Formula  Symmetry  Case  Functional  E_vac − E_VBM [eV]
Tl4Nb2S11  P-1  (001) surface, ending in S over Tl, from the bulk band edges  r2SCAN+rVV10  5.13
CaV2O4  P21/c  (001) surface, ending in Ca over O, from the bulk band edges  r2SCAN+U  2.85
HgCd3Se4  P-43m  (100) surface, ending in Hg (out of HgCd) over 2 Se, from the bulk band edges  r2SCAN+rVV10  5.69
La2GaN3  C2/c, monoclinic  (10-1) surface, outermost layer LaGa, subsurface LaN2, from the bulk band edges  DFT-r2SCAN  3.36
MgSi16O32  P2/m, monoclinic  (001) surface, outermost layer 2 O, subsurface Si2O, Si2O and 2 O, from the bulk band edges  DFT-r2SCAN  4.37
Zn3BeSe4  I-42m, tetragonal  (001) surface, outermost layer half a plane of Zn, subsurface 2 Se, from the bulk band edges  DFT-HSE06  5.89
Y2SiO4(CO3)  P-1, triclinic  (001) surface, outermost layer 2 O, subsurface O, from the bulk band edges  DFT-HSE06  7.96
ordered Mg0.6Hg0.4Se  I-4m2, tetragonal  (100) surface, outermost layer Mg3Hg2Se5, subsurface Mg3Hg2Se5, from the bulk band edges  r2SCAN+rVV10  5.83
Ca2MnVO6  P21/m  (010) surface, ending in 2 O over MnV, from the bulk band edges  DFT-HSE06  7.18
lacunar spinel GaMo4Se8  -  (111) surface, outermost layer Mo, subsurface 3 Se, from the bulk band edges  DFT-HSE06  3.72
andalusite-type Al2GeO5  -  (121) surface, outermost layer Al (out of AlO), subsurface 2 O (out of Al2Ge2O7), Al, O, Al2Ge2O5 (out of Al2Ge2O7), O (out of AlO) and O, from the bulk band edges  DFT-r2SCAN  7.59
CuHg2InS4  I-42m, tetragonal  (001) surface  DFT-r2SCAN  5.08